DFT results

r2SCAN run on Zn₂Ni₉Cr in P4/mmm, no. 123 finished: optical reflectivity R at 450 nm = 62 %, optical reflectivity R at 550 nm = 70 %, optical reflectivity R at 633 nm = 73 %, optical reflectivity R at 650 nm = 73 %
r2SCAN run on InIrTi₄ in C2/m, no. 12 finished: optical reflectivity R at 450 nm = 51 %, optical reflectivity R at 550 nm = 55 %, optical reflectivity R at 633 nm = 58 %, optical reflectivity R at 650 nm = 58 %
r2SCAN run on Al₂Zn₄Hf₃ in C2/m, no. 12 finished: optical reflectivity R at 450 nm = 43 %, optical reflectivity R at 550 nm = 47 %, optical reflectivity R at 633 nm = 50 %, optical reflectivity R at 650 nm = 50 %
r2SCAN run on ZnRhRuTi in F-43m, no. 216 finished: optical reflectivity R at 450 nm = 57 %, optical reflectivity R at 550 nm = 50 %, optical reflectivity R at 633 nm = 51 %, optical reflectivity R at 650 nm = 52 %
r2SCAN run on GaIn₂Mg₈ in C2/m, no. 12 finished: optical reflectivity R at 450 nm = 86 %, optical reflectivity R at 550 nm = 86 %, optical reflectivity R at 633 nm = 86 %, optical reflectivity R at 650 nm = 86 %
r2SCAN run on SnPd₂Mg in Fm-3m, no. 225 finished: optical reflectivity R at 450 nm = 33 %, optical reflectivity R at 550 nm = 23 %, optical reflectivity R at 633 nm = 74 %, optical reflectivity R at 650 nm = 80 %
r2SCAN run on AgZrMg₄ in P4/mmm, no. 123 finished: optical reflectivity R at 450 nm = 67 %, optical reflectivity R at 550 nm = 61 %, optical reflectivity R at 633 nm = 62 %, optical reflectivity R at 650 nm = 61 %
r2SCAN run on Pd2PtCu2Au2 in C2/m finished: optical reflectivity R at 450 nm = 57 %, optical reflectivity R at 550 nm = 62 %, optical reflectivity R at 633 nm = 66 %, optical reflectivity R at 650 nm = 67 %
r2SCAN run on GaAu₈Ge₂ in P2/m, no. 10 finished: optical reflectivity R at 450 nm = 64 %, optical reflectivity R at 550 nm = 71 %, optical reflectivity R at 633 nm = 75 %, optical reflectivity R at 650 nm = 76 %
r2SCAN run on HfUN₂ in R-3m, no. 166 finished: optical reflectivity R at 450 nm = 30 %, optical reflectivity R at 550 nm = 43 %, optical reflectivity R at 633 nm = 54 %, optical reflectivity R at 650 nm = 56 %
r2SCAN run on CrMo₃W₄ in P4/mmm, no. 123 finished: optical reflectivity R at 450 nm = 58 %, optical reflectivity R at 550 nm = 55 %, optical reflectivity R at 633 nm = 54 %, optical reflectivity R at 650 nm = 55 %
r2SCAN run on Cu₄MgLa₅ in P4/mmm, no. 123 finished: optical reflectivity R at 450 nm = 56 %, optical reflectivity R at 550 nm = 52 %, optical reflectivity R at 633 nm = 56 %, optical reflectivity R at 650 nm = 56 %